Simulation summary

We ran DFT-HSE06 on an Al(i) center in HfO2 (hafnia) in Pca2_1 (remark: further charges may be stable) and found that its (+3/+1) CTL above the VBM is 4.67 eV, its (+3/+1) CTL below the CBM is 1.42 eV, its (+1/−1) CTL above the VBM is 5.03 eV and its (+1/−1) CTL below the CBM is 1.06 eV.
When O vacancy in Y2Mo3O12 in Pba2 is calculated with DFT-HSE06 (remark: further charges may be stable), the (+2/+1) CTL above the VBM is 2.78 eV, the (+2/+1) CTL below the CBM is 2.25 eV, the (+1/0) CTL above the VBM is 4.23 eV and the (+1/0) CTL below the CBM is 0.81 eV.
We ran DFT-HSE06 on a Sb(Ge) center in SrCu2GeSe4 in Ama2 and found that its (+1/0) CTL above the VBM is 0.77 eV, its (+1/0) CTL below the CBM is 0.93 eV, its (0/−1) CTL above the VBM is 1.18 eV and its (0/−1) CTL below the CBM is 0.52 eV.
When Y(Ca)-V(F) in fluorite calcium fluoride is calculated with DFT-r2SCAN, the (+2/+1) CTL above the VBM is 5.76 eV, the (+1/0) CTL above the VBM is 6.59 eV and the (0/−1) CTL above the VBM is 7.91 eV.
We ran DFT-HSE06 on a V(O) center in LiNbO3-type magnesium titanate (remark: further charges may be stable) and found that its (+2/+1) CTL above the VBM is 3.75 eV, its (+2/+1) CTL below the CBM is 1.36 eV, its (+1/0) CTL above the VBM is 4.27 eV and its (+1/0) CTL below the CBM is 0.84 eV.
When Al on Si's site next to Ti on Si's site in β-Si3N4 in P63/m is calculated with DFT-HSE06, the (0/−1) CTL above the VBM is 0.55 eV, the (0/−1) CTL below the CBM is 5.23 eV, the (−1/−2) CTL above the VBM is 4.31 eV and the (−1/−2) CTL below the CBM is 1.47 eV.
When a H(i) center in K2Si2O5 (potassium disilicate) in Cc is calculated with DD-RSH-CAM, the (+1/−1) CTL above the VBM is 6.65 eV and the (+1/−1) CTL below the CBM is 2.42 eV.
We ran r²SCAN with HSE06 band edges on a V(Sr) center in ordered Sr0.25Ca0.75O in Pm-3m and found that its (−1/−2) CTL above the VBM is 1.55 eV and its (−1/−2) CTL below the CBM is 3.48 eV.
We ran r²SCAN with HSE06 band edges on an Y(Ba) center in rock-salt barium oxide (remark: further charges may be stable) and found that its (+1/0) CTL above the VBM is 3.32 eV and its (+1/0) CTL below the CBM is 0.00 eV.
When a Cr(Ti) center in SrTiN2 in P4/nmm is calculated with DFT-HSE06 (remark: further charges may be stable), the (+1/0) CTL above the VBM is 1.43 eV and the (+1/0) CTL below the CBM is 0.53 eV.
When Ge on Se's site in α-GeSe in Pnma is calculated with r²SCAN+rVV10 with HSE06 band edges (remark: further charges may be stable), the (0/−2) CTL above the VBM is 0.54 eV and the (0/−2) CTL below the CBM is 0.82 eV.
We ran DFT-HSE06 on a F(S) center in CoSbS3 in Pnma (4c (0.28, 0.25, 0.21)) (remark: further charges may be stable) and found that its (+1/−1) CTL above the VBM is 0.61 eV and its (+1/−1) CTL below the CBM is 0.44 eV.
When an O(i) center in BaLa2O4 in Fd-3m is calculated with r²SCAN with HSE06 band edges, the (+1/0) CTL above the VBM is 0.63 eV, the (+1/0) CTL below the CBM is 4.21 eV, the (0/−2) CTL above the VBM is 2.30 eV and the (0/−2) CTL below the CBM is 2.53 eV.
We ran r²SCAN with HSE06 band edges on Mn on Li's site in β-Li3PO4 in Pmn21 (site 4b at 0.25 0.33 0.5) (remark: further charges may be stable) and found that its (+2/+1) CTL above the VBM is 1.18 eV, its (+2/+1) CTL below the CBM is 6.83 eV, its (+1/−1) CTL above the VBM is 6.09 eV, its (+1/−1) CTL below the CBM is 1.92 eV, its (−1/−2) CTL above the VBM is 7.59 eV and its (−1/−2) CTL below the CBM is 0.42 eV.
We ran r²SCAN+rVV10 with HSE06 band edges on N on Se's site in In4Se3 in Pnnm (site 4g at 0.35 0.1 0) and found that its (+1/−1) CTL above the VBM is 0.47 eV and its (+1/−1) CTL below the CBM is 0.12 eV.
When a H(i) center in Mg2Al2Se5 in P-3m1 is calculated with r²SCAN+rVV10 with HSE06 band edges, the (+1/−1) CTL above the VBM is 0.89 eV and the (+1/−1) CTL below the CBM is 1.24 eV.